Computed values

According to DFT (PBEsol), BaSrLaTaO6 in Cm has a volume of the conventional unit cell of 308.0 Å³ and a number of atoms in the cell of 20.

According to DFT (r2SCAN), Mg2ScCu in F-43m has a volume of the conventional unit cell of 296.6 Å³ and a number of atoms in the cell of 16.

At the DFT (PBEsol) level, VPd2 in Cmcm shows a volume of the conventional unit cell of 167.6 Å³ and a number of formula units Z of 4.

At the DFT (PBEsol) level, Fe3Co2Pt4 in C2/m shows a volume of the conventional unit cell (18 atoms) of 234.3 Å³.

At the r2SCAN+rVV10 level, PbGe3O8 in P2/m shows a volume of the conventional unit cell (12 atoms) of 123.9 Å³.

According to DFT (PBEsol), GeMgSe2 in Cmc2_1 has a volume of the conventional unit cell of 403.1 Å³, a number of atoms in the cell of 16 and a volume per atom of 25.19 Å³.

At the DFT (PBE) level, Sr2ZnMoN4 in I-4 shows a volume of the conventional unit cell (16 atoms) of 257.3 Å³.

At the hybrid DFT (HSE06) level, KRbCl4F2 in P4/mmm shows a volume of the conventional unit cell of 213.3 Å³ and a number of atoms in the cell of 8.

At the DFT (PBEsol) level, Pb5TeSe4 in P-1 shows a volume of the conventional unit cell of 293.5 Å³ and a number of formula units Z of 1.

At the hybrid DFT (HSE06) level, ScCuOS in P4/nmm shows a volume of the conventional unit cell (8 atoms) of 109.6 Å³.

According to PET-MAD-S 1.6 (machine-learned potential), V5AgC2 in Immm has a volume of the conventional unit cell (16 atoms) of 186.5 Å³.

At the DFT (r2SCAN) level, PdPt3GeSi in Pmma shows a volume of the conventional unit cell of 181.4 Å³ and a number of atoms in the cell of 12.

According to r2SCAN+rVV10, α-La3Al11 has a volume of the conventional unit cell (28 atoms) of 583.5 Å³.

According to PET-OMAD-S (machine-learned potential), Pt2Mo-type MoNi2 in Immm has a volume of the conventional unit cell of 71.37 Å³ and a number of atoms in the cell of 6.

According to LAK, fluorite-type SrCl2 has a volume of the conventional unit cell of 344.7 Å³, a number of atoms in the cell of 12 and a volume per atom of 28.72 Å³.

At the DFT (r2SCAN) level, SrCa3Pd in Amm2 shows a volume of the conventional unit cell of 742.6 Å³, a number of atoms in the cell of 20 and a volume per atom of 37.13 Å³.

At the PET-OMAD-S (machine-learned potential) level, SrAgBi in P6_3/mmc shows a volume of the conventional unit cell (Z = 2) of 174.1 Å³.

According to r2SCAN+rVV10, La5Ru2Te2 in Cmce has a volume of the conventional unit cell (36 atoms) of 1050 Å³.

At the r2SCAN+rVV10 level, NbFeGe in P-62m shows a volume of the conventional unit cell (Z = 3) of 130.7 Å³.

At the hybrid DFT (HSE06) level, YAuCuIn in Imm2 shows a volume of the conventional unit cell (Z = 2) of 158.1 Å³ and a volume per atom of 19.76 Å³.

According to DFT (r2SCAN), KMoF4 in P21 has a volume of the conventional unit cell (Z = 2) of 189.2 Å³.

According to optB88-vdW, cubic Hf3N4 has a volume of the conventional unit cell of 303.2 Å³ and a number of formula units Z of 4.

At the HSE12s level, Pt3Ag2Cu2 in C2/m shows a volume of the conventional unit cell (Z = 2) of 210.0 Å³ and a volume per atom of 15.00 Å³.

According to DFT (LDA), RbHS in Cmcm has a volume of the conventional unit cell of 274.6 Å³ and a number of formula units Z of 4.

According to optPBE-vdW, L12 Pt3Sn in Pm-3m has a volume of the conventional unit cell (Z = 1) of 68.01 Å³.

According to r2SCAN+U, Cs2UI6 in Fm-3m has a volume of the conventional unit cell of 1759 Å³ and a number of formula units Z of 4.

At the TM level, In3Se3S in R-3m shows a volume of the conventional unit cell (hexagonal axes, 42 atoms) of 1104 Å³.

At the PET-OMat-S (machine-learned potential) level, Co2PtPdSi2 in P4mm shows a volume of the conventional unit cell of 77.26 Å³ and a number of atoms in the cell of 6.

At the DFT (LDA) level, ZrSn3SSe7 in P3m1 shows a volume of the conventional unit cell of 288.8 Å³, a number of formula units Z of 1 and a volume per atom of 24.06 Å³.

According to DFT (PBEsol), Ga3AlP4 in Cm has a volume of the conventional unit cell of 323.1 Å³ and a number of formula units Z of 2.

At the DFT (PBEsol) level, La4SbP2S in P2/m shows a volume of the conventional unit cell (8 atoms) of 223.1 Å³.

At the SCAN+rVV10 level, NiIn2 in Fm-3m shows a volume of the conventional unit cell (Z = 4) of 228.8 Å³ and a volume per atom of 19.06 Å³.